BEEF-vdW gives OsSiZr (P-62m, No. 189) a unit cell volume of 145.0 Å³, a number of formula units Z of 3 and a volume per atom of 16.11 Å³.
DFT (PBEsol) gives CPbY$_{2}$ (P6$_{3}$/mmc, No. 194) a conventional cell volume (8 atoms) of 178.4 Å³.
PET-OMat-S (machine-learned potential) gives Cd3PAs (Cmme) a conventional cell volume of 518.1 Å³ and a number of atoms in the cell of 20.
r2SCAN meta-GGA predicts that LuOF (lutetium oxyfluoride) (R-3m, No. 166) has a cell volume V (hexagonal axes) of 222.8 Å³ and a number of formula units Z of 6.
r2SCAN meta-GGA predicts that InMgPt$_{2}$ (P4/mmm, No. 123) has a cell volume of 66.71 Å³ and a number of atoms in the cell of 4.
CHGNet 0.3.0 (machine-learned potential) gives CdSe$_{2}$Zn (R3m, No. 160) a unit cell volume (hexagonal axes) of 319.2 Å³ and a number of formula units Z of 3.
r²SCAN+U gives HO$_{6}$U$_{2}$ (C2/m, No. 12) a conventional cell volume of 572.8 Å³ and a number of formula units Z of 4.
r²SCAN+rVV10 predicts that Al$_{4}$InN$_{5}$ (P2$_{1}$, No. 4) has a unit-cell volume of 224.4 Å³ and a number of formula units Z of 2.
BEEF-vdW predicts that Be$_{3}$S$_{3}$SeZn (R3m, No. 160) has a volume of the conventional unit cell (hexagonal axes, Z = 3) of 401.7 Å³.
r²SCAN+U gives CuF$_{6}$K$_{2}$Na elpasolite a unit cell volume of 548.0 Å³ and a number of atoms in the cell of 40.
r2SCAN meta-GGA gives CaIn2F8 (C2/m) a cell volume V of 255.2 Å³, a number of atoms in the cell of 22 and a volume per atom of 11.60 Å³.
DFT (PBEsol) predicts that Co$_{5}$MgTi$_{4}$ (R-3m, No. 166) has a unit cell volume (hexagonal axes, 30 atoms) of 382.2 Å³ and a volume per atom of 12.74 Å³.
PET-OMat-S (machine-learned potential) gives HfN$_{6}$Ti$_{5}$ (P4/mmm, No. 123) a volume of the unit cell of 120.5 Å³ and a number of formula units Z of 1.
PET-OMat-S (machine-learned potential) gives CTaZr$_{2}$ (P6$_{3}$/mmc, No. 194) a conventional cell volume of 137.9 Å³, a number of atoms in the cell of 8 and a volume per atom of 17.24 Å³.
BLYP gives TaNb3O10 (Pm) a cell volume of 253.0 Å³ and a number of formula units Z of 1.
r2SCAN meta-GGA gives Ta$_{2}$C (tantalum hemicarbide) (Fd-3m, No. 227) a unit cell volume of 665.6 Å³ and a number of atoms in the cell of 48.